| compound | space group | case | theory | result |
|---|---|---|---|---|
| LaIr2Ge2 | P4/nmm | - | Eliashberg theory (on r²SCAN's linear response, with PBEsol's spin-orbit correction) | coherence length without defects in r2SCAN, with any correction for spin-orbit coupling 310 nm; product of λ and the phonons' mean square energy in r2SCAN, with any correction for spin-orbit coupling 117 meV²; logarithmic mean energy of the phonons that couple in r2SCAN, with any correction for spin-orbit coupling 11.4 meV |
| Sn3Sb4 | R-3m | spin-orbit: if heavy | Eliashberg theory (on r²SCAN's linear response, with PBEsol's spin-orbit correction) | coherence length without defects in r2SCAN, with any correction for spin-orbit coupling 440 nm; spread of the superconducting gap over the Fermi surface in r2SCAN, with any correction for spin-orbit coupling 38 %; product of λ and the phonons' mean square energy in r2SCAN, with any correction for spin-orbit coupling 59 meV² |